Calculated properties

compound  space group  method  result
AcNi₄Pb  No. 65  DFT-r2SCAN  density 10.86 g/cm³; energy above competing phases 142 meV/atom; cohesive energy 4.27 eV/atom; states at Fermi level 0.83 per eV per atom
Ca₃NSb  No. 166  DFT-r2SCAN  density 3.60 g/cm³; energy above competing phases 34 meV/atom; cohesive energy 3.98 eV/atom
CsCd2Sb2  I4/mmm  r2SCAN+rVV10  density 5.91 g/cm³; energy above competing phases 36 meV/atom; cohesive energy 2.15 eV/atom; states at Fermi level 0.32 per eV per atom
Ge₃I₈Y₈  No. 2  r2SCAN+rVV10  density 5.11 g/cm³; cohesive energy 4.44 eV/atom; states at Fermi level 0.404 per eV per atom